{"compound": "PtGeSe", "space_group": "Pca21", "system": "temperature: 300", "method": "self-consistent phonons (a learned potential corrected by r2SCAN+rVV10, on DFT's structure as the potential relaxed it when warm)", "SCPH phonon free energy at 300 K using a machine-learned potential corrected to r2SCAN [meV/atom]": -13.9, "vibrational entropy at 300 K from SCPH with an r2SCAN-corrected machine-learning potential [J/(mol K)]": 93.3, "onset temperature of phonon stability (SCPH, ML potential corrected to r²SCAN) [K]": 0.0, "σ^A (300 K, SCPH, r2SCAN-corrected MLIP, no zero-point motion)": 0.14}
{"compound": "HfFeIrIn", "space_group": "F-43m", "system": "-2.4% biaxial strain in the (110) plane", "method": "PBEsol+DMFT", "Sommerfeld coefficient γ [mJ/(mol K²)]": 2.460}
{"compound": "Sc3Co2Si3", "space_group": "Cmcm", "method": "r²SCAN", "constant-volume heat capacity (Cv, 50 K) [J/(mol K)]": 23.2, "constant-volume heat capacity (Cv, 100 K) [J/(mol K)]": 85.6, "constant-volume heat capacity (Cv, 200 K) [J/(mol K)]": 152.8, "constant-volume heat capacity (Cv, 298 K) [J/(mol K)]": 176.0, "constant-volume heat capacity (Cv, 600 K) [J/(mol K)]": 192.8, "constant-volume heat capacity (Cv, 1000 K) [J/(mol K)]": 197.6}
{"compound": "MoGaO4", "space_group": "Cmmm", "method": "PBEsol+DMFT", "Sommerfeld coefficient γ [mJ/(mol K²)]": 6.714}
{"compound": "BaMnCuAs2", "space_group": "I-4m2", "method": "r²SCAN", "E_hull [meV/atom]": 4, "cohesive energy [eV per atom]": 3.78, "density of states at the Fermi level [per eV per atom]": 0.25, "Sommerfeld parameter γ from the bare DOS at E_F [mJ/(mol K²)]": 3.00, "D_calc [g/cm3]": 6.09}
{"compound": "FeNi2ZnN", "space_group": "P4/mmm", "method": "r²SCAN", "E_hull [meV/atom]": 21, "cohesive energy [eV per atom]": 4.21, "density of states at the Fermi level [per eV per atom]": 0.37, "Sommerfeld parameter γ from the bare DOS at E_F [mJ/(mol K²)]": 4.35, "D_calc [g/cm3]": 7.91}
{"compound": "Ca3Rh2In3", "space_group": "P-62m", "method": "r²SCAN", "E_hull [meV/atom]": 108, "cohesive energy [eV per atom]": 3.54, "density of states at the Fermi level [per eV per atom]": 0.57, "Sommerfeld parameter γ from the bare DOS at E_F [mJ/(mol K²)]": 10.80, "D_calc [g/cm3]": 5.72}
{"compound": "Ca3Zn8Al3", "space_group": "Immm", "method": "r²SCAN", "E_hull [meV/atom]": 21, "cohesive energy [eV per atom]": 2.35, "density of states at the Fermi level [per eV per atom]": 0.36, "Sommerfeld parameter γ from the bare DOS at E_F [mJ/(mol K²)]": 11.9, "D_calc [g/cm3]": 4.64}